First-principles data

At the PBEsol+DMFT level, a (10-10) film of MgLaPd2Ge2 (about 8 Å thick (on the ordered crystal's own axes)) shows an electronic heat capacity coefficient γ of 7.374 mJ/(mol K²).

According to PBEsol+DMFT, CoAgSn2 (P-3m1) has an electronic heat capacity coefficient γ of 8.044 mJ/(mol K²).

At the r2SCAN+rVV10, harmonic level, Er3GaTe2 (Immm, no. 71) shows a top of the phonon spectrum by r2SCAN of 192 cm⁻¹, a vibrational entropy at 298 K by r2SCAN of 255.6 J/(mol K), a most imaginary phonon (negative, or 0 if there is none) by r2SCAN of 0 cm⁻¹, a root-mean-square displacement of Te along one axis at 0 K by r2SCAN of 0.0359 Å, a mean frequency of Te's vibrations by r2SCAN of 118 cm⁻¹ and a mean force constant of Te by r2SCAN of 114 N/m.

According to r²SCAN, BaSbO2Cl (Cmcm) has a vibrational entropy (50 K) of 18.5 J/(mol K), a vibrational entropy (100 K) of 53.5 J/(mol K), a vibrational entropy (200 K) of 109.5 J/(mol K), a vibrational entropy (298 K) of 150.0 J/(mol K), a vibrational entropy (600 K) of 230.5 J/(mol K) and a vibrational entropy (1000 K) of 293.0 J/(mol K).